First-principles data

When Pd2GeSi in No. 225 is calculated with MACE-MPA-0 (machine-learned potential), the ΔE_f is -0.25 eV atom⁻¹.